Ta2MnS2Se4 (P3m1), nonmagnetic calculation by vdW-DF (remark: doubtful: it includes the strain energy of another functional's geometry) → ΔE vs. FM start 502.4 meV per Mn atom
manganese(III) fluoride (Pm-3m), nonmagnetic calculation by vdW-DF-cx (remark: doubtful: it includes the strain energy of another functional's geometry) → ΔE vs. FM start 1762 meV per Mn atom